DFT results

crystal	theory	valence offset (film less substrate) [eV]	conduction offset (film less substrate) [eV]
CaO(100) [Fm-3m]/InSe(0001) [P63/mmc] heterostructure	r2SCAN+rVV10 with HSE06 band edges	0.126	4.32